rock-salt SrS (Fm-3m) by r²SCAN -> unit-cell volume (Z = 4) 221.1 Å³
In5N4P (R3m) by GFN1-xTB (tight binding) -> unit-cell volume (hexagonal axes, Z = 3) 572.5 Å³, volume per atom 19.08 Å³